* SC16 GaAs: Tersoff (force field) cell volume V 327.8 Å³, number of atoms in the cell 16
* α-LiAlO$_2$ in R$\bar{3}$m: PBE+D3(BJ) unit-cell volume (hexagonal axes, 12 atoms) 96.05 Å³
* RbCuCl2F in C2/c: r²SCAN unit cell volume (20 atoms) 472.8 Å³
* inverse spinel Mg$_2$TiO$_4$ in Imma: PET-OMAD-S (machine-learned potential) conventional cell volume 299.9 Å³, number of atoms in the cell 28
* Zr9Nb4O3 in P63/mmc: r²SCAN conventional cell volume 574.1 Å³, number of atoms in the cell 32
* tetragonal CaZrN$_2$ in P4/nmm: PET-MAD-S 1.6 (machine-learned potential) unit cell volume (8 atoms) 128.3 Å³, volume per atom 16.03 Å³
* Sc2AsS in R-3m: r²SCAN volume of the conventional unit cell (hexagonal axes) 229.6 Å³, number of formula units Z 3
* N-melilite La$_2$Si$_3$N$_4$O$_3$: MACE-MPA-0+D3(BJ) (machine-learned potential) conventional cell volume (24 atoms) 307.7 Å³